Crystal; Space group; Theory; Ag 4d PDOS per atom integrated over occupied states; Occupied Ag 4d band center relative to the Fermi level [eV]; Cr 3d PDOS per atom integrated over occupied states; Occupied Cr 3d band center relative to the Fermi level [eV]; F 2p PDOS per atom integrated over occupied states; Occupied F 2p band center relative to the Fermi level [eV]
Ag3CrF7; Cm, monoclinic; r²SCAN+U; 9.7; -1.73; 3.8; -2.60; 5.6; -4.24